First-principles data

Crystal & Space group & Case & Method & Result \\
\hline
Ca4NdO5 & C2/m & - & r2SCAN & volume 14 Å³/atom \\
BeHgS2 & Pna21, orthorhombic & p-type carriers & HSE06 with spin–orbit coupling & Seebeck coefficient at 300 K (doping 1e+18 per cm³) 534 μV/K; Seebeck coefficient at 300 K (doping 1e+19 per cm³) 340 μV/K; Seebeck coefficient at 300 K (doping 1e+20 per cm³) 168 μV/K; Seebeck coefficient at 300 K (doping 1e+21 per cm³) 64 μV/K \\